Ba<sub>4</sub>Ti<sub>11</sub>O<sub>26</sub> (P1) was studied in r2SCANh, where its volume equals 13 Å³/atom.
the SbOF<sub>3</sub>(001) surface (P-1) (F termination above F and SbF, from the bulk band edges) was studied in r2SCAN+rVV10, where its surface ionization energy equals 10.2 eV.
Within r2SCAN, SrPdAg (Imma) is found to have a volume of 22 Å³/atom.
M-terbium tantalate was studied in r2SCAN, where its electron density of states mass equals 2.9 m_e, its effective density of conduction states at 300 K equals 1.3e+20 per cm³, its distance to the next conduction band equals 0.07 eV, its hole mass equals 2.2 m_e, its hole density of states mass equals 2.7 m_e and its effective density of valence states at 300 K equals 1.1e+20 per cm³.
AgPdF6 (P-1) (at 300 K) was studied in r2SCAN, where its median speed (heat carriers along the worst direction) equals 1.7 km/s and its median lifetime (heat carriers along the worst direction) equals 4.9 ps.
Within r2SCAN + SOC, struvite-type TlMgPO<sub>4</sub>·6H<sub>2</sub>O is found to have a valence spin splitting of 2 meV and a conduction spin splitting of 0.00 meV.
Within r2SCAN, Rh<sub>2</sub>PtAl<sub>3</sub> (P4/mmm) (remark: elastically unstable) is found to have an elastic constant (C11) of 202 GPa, an elastic constant (C12) of 274 GPa, an elastic constant (C13) of 155 GPa, an elastic constant (C33) of 338 GPa, an elastic constant (C44) of 109 GPa and an elastic constant (C66) of 114 GPa.
the Cd<sub>2</sub>HgS<sub>2</sub>Te(100) surface (I-4m2) (6.5 Å slab) was studied in HSE06, where its calculated band gap equals 1.6 eV.
ScCrO3 (Pnma) was studied in r2SCAN, where its bulk modulus equals 219 GPa.
Nb<sub>2</sub>Cu (P4/nmm) was studied in r2SCAN, where its mean Bader basin volume (Nb) equals 16.9 Å³ and its mean Bader basin volume (Cu) equals 14.5 Å³.
Within rigid-ion Morse (force field), rock-salt ZnO (Fm-3m) (-1.5% uniaxial strain along [111], other dimensions held) is found to have an energy relative to the unstrained cell of 2.298 meV/atom and a uniaxial stress, positive in tension of -5.466 GPa.
Within r2SCAN+rVV10, Fr<sub>5</sub>CuO<sub>2</sub>Te (P4/mmm) is found to have a mean Bader charge (Fr) of 0.75 e, a mean Bader charge (Cu) of 0.33 e, a mean Bader charge (O) of -1.34 e and a mean Bader charge (Te) of -1.42 e.
I4/mmm TiAl3(112) on Pm-3m NiAl(110) was studied in r2SCAN+rVV10, where its work of separation equals 2.92 J/m², its shortest distance across equals 2.34 Å and its contact potential equals -0.62 eV.
Within r2SCAN, Sc<sub>5</sub>Ni<sub>4</sub>In (P4/mmm) (remark: metallic, and in good metals electrons carry most of the heat) is found to have a bulk over shear modulus of 2.20, a longitudinal sound speed of 5.41 km/s, a transverse sound speed of 2.87 km/s, a mean sound speed of 3.21 km/s, a Debye temperature of 372 K and a minimum lattice thermal conductivity of 0.94 W/(m K).
Within r2SCAN, tetragonal YOCl (P4/nmm) is found to have an energy above hull of 17 meV/atom, a cohesive energy of 6.18 eV/atom and a density of 4.59 g/cm³.
Within MACE-MPA-0 (machine-learned potential), Tl<sub>2</sub>Li<sub>3</sub>I<sub>5</sub> (C2/m) is found to have a shear modulus (Hill average) of 5.71 GPa, a Young's modulus (Hill average) of 14.75 GPa, a highest zone-centre vibration of the computed cell of 293.1 cm⁻¹, a Poisson's ratio (Hill average) of 0.293, a longitudinal speed of sound in a polycrystal of 1.986 km/s and a transverse speed of sound in a polycrystal of 1.075 km/s.
the CsCl-type LaZn(111) surface (Pm-3m) (La termination above Zn) was studied in r2SCAN, where its work function equals 2.4 eV.
Within PBEsol, Li<sub>4</sub>CuNBrCl (Imm2) is found to have a volume of 16 Å³/atom.
Within r2SCAN, CaZnPF (P4/nmm) is found to have an energy of formation of -2.1 eV/atom.
Within r2SCAN+rVV10, beta-MoB<sub>2</sub> is found to have a density of 7.16 g/cm³, an energy above competing phases of -56 meV/atom, a cohesive energy of 6.66 eV/atom and a states at Fermi level of 0.30 per eV per atom. As measured, it has a density of 7.12 g/cm³ (rhomb). As measured, MoB2 (phase not stated) has a cohesive energy of 446.1 kcal/mol (derived from the formation enthalpy).
Within r2SCAN+rVV10, from the Fermi surface, Tl<sub>2</sub>SnSb<sub>3</sub>O<sub>12</sub> (P312) is found to have a mean plasma frequency of 2.54 eV.
K3La2SmTe6 (C2/m) was studied in r2SCAN+rVV10 shifted to the HSE06 gap, where its refractive index at 589 nm (perpendicular to the ab plane) equals 2.57, its refractive index at 589 nm (along b) equals 2.85 and its refractive index at 589 nm (along a) equals 2.85.
Within r2SCAN, Ca<sub>4</sub>PdGa (C2/c) is found to have a mean Bader charge (Ca) of 1.21 e, a mean Bader charge (Pd) of -2.09 e and a mean Bader charge (Ga) of -2.77 e.
The Zn<sub>Si</sub>-Co<sub>i</sub> associate in Si-I was studied in r2SCAN, where its binding energy (positive if they attract) (Zn_Si(0) + Co_i(+1) → Zn_Si–Co_i(+1)) equals 0.84 eV, its binding energy (positive if they attract) (Zn_Si(-1) + Co_i(+1) → Zn_Si–Co_i(0)) equals 1.08 eV and its binding energy (positive if they attract) (Zn_Si(-2) + Co_i(+1) → Zn_Si–Co_i(-1)) equals 1.30 eV.
Within r2SCAN+rVV10, against HSE06's band edges, a S<sub>Cl</sub> center in K<sub>2</sub>SeCl<sub>4</sub> (I4/mmm) is found to have a defect's donor level, below the conduction-band bottom of 3.13 eV.
Within r2SCAN, Pd<sub>3</sub>PtSi<sub>4</sub> (Pm) is found to have a states at Fermi level with spin-orbit coupling of 0.25 per eV per atom.
Y<sub>5</sub>Zr<sub>3</sub>Ni<sub>16</sub>As<sub>12</sub> (P-62m) was studied in r2SCAN, where its field gradient Vzz (Zr) equals -4.31 ×10²¹ V/m², its field gradient's asymmetry (Zr) equals 0.43, its quadrupole coupling size (Zr) equals 18.3 MHz and its highest NQR line (Zr) equals 5.32 MHz.
Within HSE06 + SOC, free holes in Sr<sub>7</sub>W<sub>4</sub>O<sub>19</sub> (C2/m) (remark: The holes are so heavy that they may hop rather than move in bands, which the calculation assumes) is found to have a highest power factor over relaxation time (300 K) of 7.0 ×10¹⁰ W/(m K² s), a highest power factor over relaxation time (600 K) of 8.4 ×10¹⁰ W/(m K² s) and a highest power factor over relaxation time (900 K) of 9.0 ×10¹⁰ W/(m K² s).
Within PBEsol + SOC, Ba4PtGa3 (Pmm2) is found to have a plasma energy of 2.2 eV, a root mean square Fermi speed of 0.27 ×10⁶ m/s, a states of both spins at Fermi level of 0.85 per eV per atom, an electron phonon coupling lambda of 0.81, a transport electron phonon coupling of 0.79 and a phonon energy below which half of the transport coupling lies of 6.6 meV.
Pd<sub>2</sub>GaTe<sub>3</sub> (P-3m1) was studied in r2SCAN+rVV10, where its field gradient Vzz (Ga) equals 0.02 ×10²¹ V/m², its field gradient Vzz (Te) equals -5.15 ×10²¹ V/m² and its field gradient's asymmetry (Te) equals 0.18.
Rb2InBiCl6 (Fm-3m) was studied in MGGAC, where its onset of strong absorption (10 per μm) equals 2.455 eV, its reflectance at 589 nm equals 15.92 %, its refractive index at 589 nm equals 2.279, its extinction coefficient at 589 nm equals 0.301, its refractive index at 193 nm equals 1.626 and its extinction coefficient at 193 nm equals 0.792.
Within r2SCAN with HSE06 band edges, a V<sub>O</sub> center in Mg<sub>2</sub>ZnO<sub>3</sub> (P-3m1) (Wyckoff 2d, x = 1/3, y = 2/3, z = 0.83) (remark: further charges may be stable) is found to have a unpaired electrons (charge +2) of 0.00, a unpaired electrons (charge +1) of 1 and a unpaired electrons (charge 0) of 0.00.